Calculated properties

At the r2SCAN level, C3As4 (P-43m) shows a cell volume V (Z = 1) of 95.20 Å³.
At the HSE06 level, AgAlS2 (P42/m) shows a cell volume V of 243.8 Å³, a number of atoms in the cell of 8 and a volume per atom of 30.48 Å³.
According to LDA, La2AsTe (P4/mmm) has a unit cell volume (Z = 1) of 119.8 Å³.
According to r2SCAN, Mg2SiO4 (Pmma) has a unit cell volume (14 atoms) of 138.6 Å³ and a volume per atom of 9.900 Å³.
At the rev-vdW-DF2 level, Ta2WTe4S2 (Cm) shows a cell volume of 433.0 Å³ and a number of atoms in the cell of 18.
At the PBE level, Na3NbO8 (I-42m) shows a unit cell volume of 313.1 Å³, a number of formula units Z of 2 and a volume per atom of 13.04 Å³.
At the LDA level, CaHOF (Pmn21) shows a cell volume V (Z = 2) of 92.12 Å³.
According to r²SCAN+rVV10, BaGa2H6 (R3m) has a conventional cell volume (hexagonal axes, 27 atoms) of 429.5 Å³.
According to r2SCAN, Ca5LaPt6 (Cmmm) has a unit cell volume of 516.0 Å³ and a number of atoms in the cell of 24.
At the r2SCAN level, K2NaPbF6 (P21/c) shows a conventional cell volume of 336.0 Å³, a number of atoms in the cell of 20 and a volume per atom of 16.80 Å³.
At the HSE06 level, MgHg2Zn3Te6 (P3m1) shows a volume of the conventional unit cell (Z = 1) of 382.4 Å³.
At the r²SCAN+rVV10 level, CrTi3Te8 (R-3m) shows a cell volume (hexagonal axes) of 1005 Å³ and a number of formula units Z of 3.
According to r²SCAN+rVV10, NaIn2PaBr8 (P2/m) has a unit cell volume of 432.8 Å³, a number of formula units Z of 1 and a volume per atom of 36.07 Å³.
According to SevenNet-l3i5 (machine-learned potential), LaInSb2Te6 (Imm2) has a cell volume of 696.4 Å³, a number of atoms in the cell of 20 and a volume per atom of 34.82 Å³.
At the r2SCAN level, Y3NiGa2 (Pnma) shows a unit-cell volume (Z = 4) of 548.2 Å³.
According to r2SCAN, CaMg4PdCd (Cmcm) has a cell volume V (28 atoms) of 621.0 Å³.
According to r²SCANh, Cu16B15AsSe32 (I-4) has a unit cell volume of 2213 Å³ and a number of formula units Z of 2.
According to r2SCAN, TiWCu (P4/nmm) has a cell volume of 87.46 Å³ and a number of atoms in the cell of 6.
At the r²SCAN+rVV10 level, Na2PtI6 (R-3) shows a cell volume V (hexagonal axes, Z = 3) of 939.6 Å³ and a volume per atom of 34.80 Å³.
According to PBEsol, Ti6NbMoC4 (R3m) has a volume of the unit cell (hexagonal axes, 36 atoms) of 462.2 Å³.
According to r2SCAN, ZrPd2Ga (P63/mmc) has a conventional cell volume of 136.4 Å³ and a number of atoms in the cell of 8.
At the MACE-MPA-0 (machine-learned potential) level, TiCrAl6 (P4/mmm) shows a unit cell volume (Z = 1) of 119.9 Å³.
According to HSE06, orthorhombic-I ZrO2 has a volume of the unit cell of 268.6 Å³, a number of atoms in the cell of 24 and a volume per atom of 11.19 Å³.
At the PET-OMat-S (machine-learned potential) level, CaO2 (Pa-3) shows a cell volume of 163.7 Å³, a number of atoms in the cell of 12 and a volume per atom of 13.64 Å³.